Formula & Space group & Case & Theory & Remark & Interaction energy of the pair (negative for attraction) [eV] \\
\hline
Rh$_{9}$BiP$_{5}$ & P1 & middle pair & r2SCAN & doubtful: it includes the strain energy of another functional's geometry & 0.539 \\
Mn$_{2}$Ag$_{13}$Bi$_{6}$O$_{18}$ & R3m & far pair & SevenNet-l3i5 (machine-learned potential) & doubtful & 0.272 \\
SrMo$_{8}$C$_{9}$ & R3m & close pair & PET-MAD-S 1.6 (machine-learned potential) & - & -1.582 \\
Sc3Ru3ZnGa8 & R3m & close pair & HSE06 & doubtful: it includes the strain energy of another functional's geometry & 0.033 \\